First-principles data

Crystal & Symmetry & System & Functional & Width of the acceptor-related luminescence band at room temperature [eV] & Defect Huang-Rhys factor S \\
\hline
monoclinic ZrZnMgSiN$_4$ & #7 & C-on-N substitution & the study of a defect (r2SCAN, along one configuration coordinate) & 0.51 & 8.3 \\